Computed values

r2SCAN run on Y2SeSCl2 [Pmm2] (remark: doubtful: it includes the strain energy of another functional's geometry) finished: enthalpy of mixing ΔH_mix from the Pmmn end members YSCl and YSeCl = 10.02 meV per atom
HSE06 run on Sn2Ge3S2Te3 [Cm], +1% uniaxial strain along [100] finished: average transverse strain = -0.172 %